Computed values

Crystal; Symmetry; Case; Functional; Longest W–neighbour distance in the first coordination sphere [Å]; Average lateral strain [%]
IrNiW₂; #25; ε_[100] = -3%, uniaxial; DFT-r2SCAN; 2.818; 0.765